When conduction electrons in PbPdF4 in I4/mcm is calculated with HSE06 + SOC, the thermoelectric power (TEP) at room temperature with doping of 1e+18 per cubic centimetre is -500 uV/K, the thermoelectric power (TEP) at room temperature with doping of 1e+19 per cubic centimetre is -305 uV/K, the thermoelectric power (TEP) at room temperature with doping of 1e+20 per cubic centimetre is -130 uV/K and the thermoelectric power (TEP) at room temperature with doping of 1e+21 per cubic centimetre is -47 uV/K.

When holes in MgGeP2 in P-4m2 is calculated with r2SCAN + SOC (remark: The undoped crystal's own electrons and holes change the coefficient by 10 μV/K or more up to 10¹⁸ per cm³ at 600 K and up to 10¹⁹ at 900 K, and the second set's often at heavier doping and lower temperature too. Those values, of which some even have their sign reversed, hang on the gap, and on giving electrons and holes the same relaxation time. r2SCAN usually makes a gap too narrow. HSE06 gives these bands a gap of 1.01 eV), the thermoelectric power (TEP) at room temperature with doping of 1e+18 per cubic centimetre is 656 uV/K, the thermoelectric power (TEP) at room temperature with doping of 1e+19 per cubic centimetre is 459 uV/K, the thermoelectric power (TEP) at room temperature with doping of 1e+20 per cubic centimetre is 267 uV/K and the thermoelectric power (TEP) at room temperature with doping of 1e+21 per cubic centimetre is 109 uV/K.

When p-type carriers in BaU2O7 in I41/amd is calculated with HSE06 + SOC (remark: The holes are so heavy that they may hop rather than move in bands, which the calculation assumes), the thermoelectric power (TEP) at room temperature with doping of 1e+18 per cubic centimetre is 800 uV/K, the thermoelectric power (TEP) at room temperature with doping of 1e+19 per cubic centimetre is 602 uV/K, the thermoelectric power (TEP) at room temperature with doping of 1e+20 per cubic centimetre is 404 uV/K and the thermoelectric power (TEP) at room temperature with doping of 1e+21 per cubic centimetre is 206 uV/K.

When p-type carriers in yavapaiite-type BaGe(PO4)2 is calculated with HSE06 + SOC, the thermoelectric power (TEP) at room temperature with doping of 1e+18 per cubic centimetre is 684 uV/K, the thermoelectric power (TEP) at room temperature with doping of 1e+19 per cubic centimetre is 486 uV/K, the thermoelectric power (TEP) at room temperature with doping of 1e+20 per cubic centimetre is 291 uV/K and the thermoelectric power (TEP) at room temperature with doping of 1e+21 per cubic centimetre is 108 uV/K.

When p-type carriers in ZnHfN2 in P3m1 is calculated with HSE06 + SOC, the thermoelectric power (TEP) at room temperature with doping of 1e+18 per cubic centimetre is 438 uV/K, the thermoelectric power (TEP) at room temperature with doping of 1e+19 per cubic centimetre is 251 uV/K, the thermoelectric power (TEP) at room temperature with doping of 1e+20 per cubic centimetre is 122 uV/K and the thermoelectric power (TEP) at room temperature with doping of 1e+21 per cubic centimetre is 40 uV/K.

We ran r2SCAN + SOC on p-type carriers in Li4NH in I41/a and found that its thermoelectric power (TEP) at room temperature with doping of 1e+18 per cubic centimetre is 755 uV/K, its thermoelectric power (TEP) at room temperature with doping of 1e+19 per cubic centimetre is 556 uV/K, its thermoelectric power (TEP) at room temperature with doping of 1e+20 per cubic centimetre is 358 uV/K and its thermoelectric power (TEP) at room temperature with doping of 1e+21 per cubic centimetre is 163 uV/K.

We ran HSE06 + SOC on conduction electrons in Ag4(SO4)Te in P213 and found that its thermoelectric power (TEP) at room temperature with doping of 1e+18 per cubic centimetre is -353 uV/K, its thermoelectric power (TEP) at room temperature with doping of 1e+19 per cubic centimetre is -168 uV/K and its thermoelectric power (TEP) at room temperature with doping of 1e+20 per cubic centimetre is -49 uV/K.

We ran r2SCAN + SOC on holes in Ca6GaN5 in P63/mcm (remark: The undoped crystal's own electrons and holes change the coefficient by 10 μV/K or more up to 10¹⁹ per cm³ at 900 K, and the second set's often at heavier doping and lower temperature too. Those values, of which some even have their sign reversed, hang on the gap, and on giving electrons and holes the same relaxation time. r2SCAN usually makes a gap too narrow) and found that its thermoelectric power (TEP) at room temperature with doping of 1e+18 per cubic centimetre is 692 uV/K, its thermoelectric power (TEP) at room temperature with doping of 1e+19 per cubic centimetre is 494 uV/K, its thermoelectric power (TEP) at room temperature with doping of 1e+20 per cubic centimetre is 300 uV/K and its thermoelectric power (TEP) at room temperature with doping of 1e+21 per cubic centimetre is 130 uV/K.

We ran r2SCAN + SOC on p-type carriers in Ge4As2Te7 in R-3m (remark: The undoped crystal's own electrons and holes change the coefficient by 10 μV/K or more up to 10¹⁸ per cm³ at 300 K, up to 10¹⁹ at 600 K and up to 10²⁰ at 900 K, and the second set's often at heavier doping and lower temperature too. Those values hang on the gap, and on giving electrons and holes the same relaxation time. r2SCAN can close a real gap) and found that its thermoelectric power (TEP) at room temperature with doping of 1e+19 per cubic centimetre is 110 uV/K and its thermoelectric power (TEP) at room temperature with doping of 1e+21 per cubic centimetre is 32 uV/K.

We ran r2SCAN + SOC on conduction electrons in CaGeO3 perovskite in Pnma and found that its thermoelectric power (TEP) at room temperature with doping of 1e+18 per cubic centimetre is -406 uV/K, its thermoelectric power (TEP) at room temperature with doping of 1e+19 per cubic centimetre is -215 uV/K and its thermoelectric power (TEP) at room temperature with doping of 1e+20 per cubic centimetre is -69 uV/K.

When conduction electrons in Ba2P7Cl in P21/m is calculated with HSE06 + SOC, the thermoelectric power (TEP) at room temperature with doping of 1e+18 per cubic centimetre is -494 uV/K, the thermoelectric power (TEP) at room temperature with doping of 1e+19 per cubic centimetre is -298 uV/K, the thermoelectric power (TEP) at room temperature with doping of 1e+20 per cubic centimetre is -125 uV/K and the thermoelectric power (TEP) at room temperature with doping of 1e+21 per cubic centimetre is -42 uV/K.

When conduction electrons in Na3LiP2O7 in C2221 is calculated with HSE06 + SOC, the thermoelectric power (TEP) at room temperature with doping of 1e+18 per cubic centimetre is -411 uV/K, the thermoelectric power (TEP) at room temperature with doping of 1e+19 per cubic centimetre is -219 uV/K and the thermoelectric power (TEP) at room temperature with doping of 1e+20 per cubic centimetre is -67 uV/K.

We ran r2SCAN + SOC on conduction electrons in NaBa3TaO6 in R-3c and found that its thermoelectric power (TEP) at room temperature with doping of 1e+18 per cubic centimetre is -598 uV/K, its thermoelectric power (TEP) at room temperature with doping of 1e+19 per cubic centimetre is -400 uV/K, its thermoelectric power (TEP) at room temperature with doping of 1e+20 per cubic centimetre is -210 uV/K and its thermoelectric power (TEP) at room temperature with doping of 1e+21 per cubic centimetre is -66 uV/K.

We ran r2SCAN + SOC on conduction electrons in Ca3AsN in Pm-3m (remark: The undoped crystal's own electrons and holes change the coefficient by 10 μV/K or more up to 10¹⁸ per cm³ at 900 K, and the second set's often at heavier doping and lower temperature too. Those values hang on the gap, and on giving electrons and holes the same relaxation time. r2SCAN usually makes a gap too narrow. HSE06 gives these bands a gap of 1.44 eV) and found that its thermoelectric power (TEP) at room temperature with doping of 1e+18 per cubic centimetre is -437 uV/K, its thermoelectric power (TEP) at room temperature with doping of 1e+19 per cubic centimetre is -244 uV/K, its thermoelectric power (TEP) at room temperature with doping of 1e+20 per cubic centimetre is -87 uV/K and its thermoelectric power (TEP) at room temperature with doping of 1e+21 per cubic centimetre is -24 uV/K.

We ran HSE06 + SOC on p-type carriers in Na3Ir(NO2)6 in R-3m and found that its thermoelectric power (TEP) at room temperature with doping of 1e+18 per cubic centimetre is 707 uV/K, its thermoelectric power (TEP) at room temperature with doping of 1e+19 per cubic centimetre is 509 uV/K, its thermoelectric power (TEP) at room temperature with doping of 1e+20 per cubic centimetre is 318 uV/K and its thermoelectric power (TEP) at room temperature with doping of 1e+21 per cubic centimetre is 141 uV/K.

We ran r2SCAN + SOC on p-type carriers in LuPt2B in P6222 (remark: The undoped crystal's own electrons and holes change the coefficient by 10 μV/K or more up to 10²¹ per cm³ at 300 K, up to 10²¹ at 600 K and up to 10²¹ at 900 K, and the second set's often at heavier doping and lower temperature too. Those values, of which some even have their sign reversed, hang on the overlap, and on giving electrons and holes the same relaxation time. r2SCAN can close a real gap. HSE06 gives these bands no gap) and found that its thermoelectric power (TEP) at room temperature with doping of 1e+18 per cubic centimetre is 14 uV/K, its thermoelectric power (TEP) at room temperature with doping of 1e+19 per cubic centimetre is 14 uV/K, its thermoelectric power (TEP) at room temperature with doping of 1e+20 per cubic centimetre is 16 uV/K and its thermoelectric power (TEP) at room temperature with doping of 1e+21 per cubic centimetre is 22 uV/K.